Within r2SCAN+U, K2CuPu3O12 [P-1] is found to have an other spins edge below the valence band top of 0.39 eV and an other spins edge above the conduction band bottom of 0.27 eV.